When Ti2CrIr2AuAl2 in P-4m2 is calculated with r2SCAN+SOC, the local orbital moment on Au for spin quantisation along the a axis is 0.010 μB. We ran r2SCAN+SOC on YCo9Al2 in P4/mbm and found that its local orbital moment on Al for spin quantisation along the c axis is -0.001 μB, its local orbital moment on Y for spin quantisation along the a axis is -0.010 μB and its local orbital moment on Al for spin quantisation along the a axis is -0.002 μB.